We ran rev-vdW-DF2 on Al<sub>2</sub>Te<sub>5</sub> in C2/c and found that its total spin moment is 0.00 μB/formula unit.

When Ti<sub>8</sub>O<sub>5</sub>N<sub>3</sub>F<sub>8</sub> in Pm is calculated with r2SCAN (remark: the magnetic order is undecided), the net moment is 5.00 μB/formula unit.